{"compound": "PbFCl-type PbIF", "method": "HSE06+D3", "total magnetic moment per formula unit [μB]": 0.00}